Computed values

Crystal & Symmetry & Functional & Result \\
\hline
Bi$_4$O$_5$Br$_2$ & P2$_1$ & r²SCAN & elastic constant (C44) 21.2 GPa; elastic constant (C55) 22.1 GPa; elastic constant (C66) 17.9 GPa; elastic constant (C15) 9.0 GPa; elastic constant (C25) -0.6 GPa; elastic constant (C35) 12.0 GPa \\
SnS & P-1 & r2SCAN+rVV10 & elastic constant (C24) 1.5 GPa; elastic constant (C25) 3.2 GPa; elastic constant (C26) 2.3 GPa; elastic constant (C34) -0.4 GPa; elastic constant (C35) 1.2 GPa; elastic constant (C36) 1.2 GPa \\
Y$_6$Mg$_{23}$Se & Fm-3m & r²SCAN & elastic constant (C11) 62.4 GPa; elastic constant (C12) 36.9 GPa; elastic constant (C44) 37.3 GPa \\
Rb$_2$TaTe$_3$ & P-1 & r2SCAN+rVV10 & elastic constant (C11) 25.5 GPa; elastic constant (C12) 7.5 GPa; elastic constant (C13) 4.9 GPa; elastic constant (C22) 28.8 GPa; elastic constant (C23) 11.7 GPa; elastic constant (C33) 30.8 GPa \\
Ti$_4$SnC$_2$Te & P-6m2 & r²SCAN & elastic constant (C11) 265 GPa; elastic constant (C12) 93.0 GPa; elastic constant (C13) 75.4 GPa; elastic constant (C33) 270 GPa; elastic constant (C44) 99.7 GPa \\
BaYAgTe$_2$Se & Cmcm & r2SCAN+rVV10 & elastic constant (C44) 25.3 GPa; elastic constant (C55) 24.7 GPa; elastic constant (C66) 33.6 GPa \\
NiPtS$_4$ & P2/m & r2SCAN+rVV10 & elastic constant (C46) -1.0 GPa \\
KOH & P2$_1$/c & r²SCAN & elastic constant (C46) -1.8 GPa \\
C$_{32}$H$_{36}$N$_8$O$_2$Tl$_2$ & P-1 & r2SCAN+rVV10 & elastic constant (C45) -1.9 GPa; elastic constant (C46) -1.0 GPa; elastic constant (C56) -1.2 GPa \\
K2SnSe3 & P-1 & r2SCAN+rVV10 & elastic constant (C45) -0.9 GPa; elastic constant (C46) -1.1 GPa; elastic constant (C56) 0.4 GPa \\
Sc2Sn5 & Pmmn & r²SCAN & elastic constant (C11) 112 GPa; elastic constant (C12) 60.8 GPa; elastic constant (C13) 36.5 GPa; elastic constant (C22) 121 GPa; elastic constant (C23) 35.3 GPa; elastic constant (C33) 112 GPa \\
Ga2(SO4)(TeO3)(OH)2 & P21/m & r2SCAN+rVV10 & elastic constant (C44) 17.6 GPa; elastic constant (C55) 29.5 GPa; elastic constant (C66) 42.2 GPa; elastic constant (C15) -14.5 GPa; elastic constant (C25) -5.1 GPa; elastic constant (C35) -22.4 GPa \\
YPtAuGa$_2$ & P4/nmm & r²SCAN & elastic constant (C11) 157 GPa; elastic constant (C12) 96.4 GPa; elastic constant (C13) 113 GPa; elastic constant (C33) 174 GPa; elastic constant (C44) 35.3 GPa; elastic constant (C66) 20.9 GPa \\
Sr$_3$In$_9$Ga$_2$ & Immm & r²SCAN & elastic constant (C44) 14.8 GPa; elastic constant (C55) 20.8 GPa; elastic constant (C66) 17.4 GPa \\
HfTa5C5 & C2/m & r²SCAN & elastic constant (C44) 155 GPa; elastic constant (C55) 198 GPa; elastic constant (C66) 153 GPa; elastic constant (C15) -29.9 GPa; elastic constant (C25) -0.3 GPa; elastic constant (C35) 33.5 GPa \\
Ca2GeN2 & Cmce & r²SCAN & elastic constant (C11) 154 GPa; elastic constant (C12) 49.3 GPa; elastic constant (C13) 45.5 GPa; elastic constant (C22) 179 GPa; elastic constant (C23) 44.6 GPa; elastic constant (C33) 155 GPa \\
Sr$_5$Si$_2$N$_6$ & C2/c & r²SCAN & elastic constant (C44) 48.7 GPa; elastic constant (C55) 51.8 GPa; elastic constant (C66) 41.5 GPa; elastic constant (C15) -0.6 GPa; elastic constant (C25) -4.1 GPa; elastic constant (C35) -19.8 GPa \\
NbReSi & Ima2 & r²SCAN & elastic constant (C44) 112 GPa; elastic constant (C55) 156 GPa; elastic constant (C66) 163 GPa \\
LuNiC$_2$ & Amm2 & r²SCAN & elastic constant (C11) 236 GPa; elastic constant (C12) 64.8 GPa; elastic constant (C13) 80.2 GPa; elastic constant (C22) 437 GPa; elastic constant (C23) 187 GPa; elastic constant (C33) 371 GPa \\
Cr$_2$Se$_3$ & C2/m & r²SCAN & elastic constant (C11) 116 GPa; elastic constant (C12) 42.1 GPa; elastic constant (C13) 36.8 GPa; elastic constant (C22) 135 GPa; elastic constant (C23) 50.1 GPa; elastic constant (C33) 146 GPa \\
Zr$_2$FeSi$_2$ & C2/m & r²SCAN & elastic constant (C46) 2.4 GPa \\
NH$_4$La(C$_2$O$_4$)$_2$ & P2$_1$/c & r2SCAN+rVV10 & elastic constant (C11) 35.4 GPa; elastic constant (C12) 23.8 GPa; elastic constant (C13) 31.4 GPa; elastic constant (C22) 55.9 GPa; elastic constant (C23) 49.3 GPa; elastic constant (C33) 85.7 GPa \\
CrFe$_5$Ir$_6$ & Immm & r²SCAN & elastic constant (C44) 168 GPa; elastic constant (C55) 168 GPa; elastic constant (C66) 166 GPa \\
Y$_2$Pd$_8$As & P4/mmm & r²SCAN & elastic constant (C11) 203 GPa; elastic constant (C12) 114 GPa; elastic constant (C13) 112 GPa; elastic constant (C33) 208 GPa; elastic constant (C44) 56.2 GPa; elastic constant (C66) 65.6 GPa \\
ordered Ca$_2$Mg$_{0.5}$Zn$_{0.5}$In & R-3m & r²SCAN & elastic constant (C11) 76.0 GPa; elastic constant (C12) 21.9 GPa; elastic constant (C13) 8.7 GPa; elastic constant (C33) 89.3 GPa; elastic constant (C44) 20.5 GPa; elastic constant (C14) -12.9 GPa \\
Sn$_3$Sb$_2$Se$_6$ & P-3 & r2SCAN+rVV10 & elastic constant (C11) 46.1 GPa; elastic constant (C12) 28.0 GPa; elastic constant (C13) 24.7 GPa; elastic constant (C33) 53.8 GPa; elastic constant (C44) 19.1 GPa; elastic constant (C14) 6.2 GPa \\
Ho2CdGe2 & P4/mbm & r²SCAN & elastic constant (C11) 126 GPa; elastic constant (C12) 58.7 GPa; elastic constant (C13) 61.0 GPa; elastic constant (C33) 142 GPa; elastic constant (C44) 77.6 GPa; elastic constant (C66) 62.0 GPa \\
chalcopyrite ZnSiP$_2$ & I-42d & r²SCAN & elastic constant (C11) 150 GPa; elastic constant (C12) 62.6 GPa; elastic constant (C13) 68.2 GPa; elastic constant (C33) 148 GPa; elastic constant (C44) 77.6 GPa; elastic constant (C66) 75.2 GPa \\
Rh$_5$Pt$_2$ & I4/mmm & r²SCAN & elastic constant (C11) 492 GPa; elastic constant (C12) 145 GPa; elastic constant (C13) 208 GPa; elastic constant (C33) 414 GPa; elastic constant (C44) 131 GPa; elastic constant (C66) 103 GPa \\
BaMgBiSb & I4/mmm & r2SCAN+rVV10 & elastic constant (C11) 82.8 GPa; elastic constant (C12) 22.1 GPa; elastic constant (C13) 19.5 GPa; elastic constant (C33) 52.7 GPa; elastic constant (C44) 24.9 GPa; elastic constant (C66) 36.7 GPa \\
MnFe$_2$(PO$_4$)$_3$ & C2/c & r2SCAN+U & elastic constant (C46) 9.6 GPa \\
C$_{10}$H$_{10}$BrClN$_2$OS & P-1 & r2SCAN+rVV10 & elastic constant (C24) -0.2 GPa; elastic constant (C25) -2.0 GPa; elastic constant (C26) 2.9 GPa; elastic constant (C34) -4.3 GPa; elastic constant (C35) 2.8 GPa; elastic constant (C36) 1.6 GPa \\